Calculated properties

crystal  symmetry  theory  lightness in the CIE L*a*b* color space  CIELAB a* (+ red, − green)  b* (CIELAB color)  C* value in CIELAB color space
monoclinic HfTi₅C₅  No. 12  r2SCAN  73  3  2  4
monoclinic Ag₂Au₅Al₂  No. 12  r2SCAN  89  -2  7  8